Simulation summary

## CdZnNI (#62)
r2SCAN results
density ρ: 5.86 g/cm³
cohesion energy: 2.39 eV per atom

## Co3Ni2Rh (Amm2), double counting: fixed, kelvin: 600
PBEsol+DMFT at 600 K with a fixed double counting results
magnetic-ion character at the poorer band edge in DMFT, set to 0 if gapless or if a wide band determines the gap: 0.0 %

## LiISe₃ (#173)
PBEsol results
lowest optical phonon frequency at Γ (imaginary shown as negative): 19.98 cm-1

## HgReCl₆ (#149)
HSE06 results
calculated E_g^dir: 2.52 eV